DFT results

When NbFe$_4$Pd (F$\bar{4}$3m, no. 216) is calculated with r2SCAN, the avg. Bader charge (Nb) is 1.16 e, the avg. Bader charge (Fe) is -0.11 e and the avg. Bader charge (Pd) is -0.72 e.